Calculated properties

We ran r2SCAN on Y6RuIn2 (Pmm2) and found that its hull distance is 34 meV/atom, its crystal binding energy relative to isolated atoms is 4.42 eV per atom, its DOS at the Fermi level is 1.02 per eV per atom, its bare Sommerfeld coefficient is 21.60 mJ/(mol K²) and its ρ_calc is 5.72 g/cm³.

When Fe8S4TeSe3 (I4mm) is calculated with PBEsol+DMFT, the electronic specific heat coefficient is 28.19 mJ/(mol K²).

We ran PBEsol+DMFT on V2CrRuN4 (P3m1) and found that its electronic specific heat coefficient is 16.848 mJ/(mol K²).

We ran r2SCAN on V2WCo9 (R3m) and found that its hull distance is 68 meV/atom, its crystal binding energy relative to isolated atoms is 4.97 eV per atom, its DOS at the Fermi level is 0.59 per eV per atom, its bare Sommerfeld coefficient is 16.6 mJ/(mol K²), its ρ_calc is 10.27 g/cm³ and its spin-orbit-corrected formation energy per atom is 0.016 eV per atom.

When double perovskite Sr₂GdRuO₆ is calculated with r2SCAN, the phonon contribution to the entropy (T = 50 K) is 19 J/(mol K), the phonon contribution to the entropy (T = 100 K) is 67 J/(mol K), the phonon contribution to the entropy (T = 200 K) is 162 J/(mol K), the phonon contribution to the entropy (T = 298 K) is 237 J/(mol K), the phonon contribution to the entropy (T = 600 K) is 393 J/(mol K) and the phonon contribution to the entropy (T = 1000 K) is 516 J/(mol K).

We ran r2SCAN on RuB (Immm) and found that its CV at 50 K is 3.2 J/(mol K), its CV at 100 K is 13.2 J/(mol K), its CV at 200 K is 28.4 J/(mol K), its CV at 298 K is 36.8 J/(mol K), its CV at 600 K is 45.8 J/(mol K) and its CV at 1000 K is 48.4 J/(mol K).

We ran r2SCAN+U on Sr₃Fe₃NbSi₂O₁₄ (P321) and found that its CV at 50 K is 85 J/(mol K), its CV at 100 K is 198 J/(mol K), its CV at 200 K is 338 J/(mol K), its CV at 298 K is 423 J/(mol K), its CV at 600 K is 522 J/(mol K) and its CV at 1000 K is 554 J/(mol K).

When ScPd₂In₄ (P4/mmm) (element: Pd, at: M) is calculated with r2SCAN, harmonic, the upper-to-lower edge frequency ratio of the lowest phonon band gap (r2SCAN, 1 if no gap) is 1.04, the zero-point energy EZP from r2SCAN phonons is 22.7 meV/atom, the vibrational contribution to the entropy at 298 K using the r²SCAN functional is 290.5 J/(mol K), the ω_min(M) (r²SCAN, negative if imaginary) is 37 cm⁻¹, the mean vibration frequency of palladium atoms with the r²SCAN meta-GGA is 103 cm⁻¹ and the ⟨F⟩_Pd (r²SCAN) is 80 N/m.